First-principles data

- CdZnSSe (R3m): MS2 effective mass of electrons 0.13 m0
- MnSe (P6₃/mmc): r²SCAN+rVV10 effective mass of electrons 0.80 m0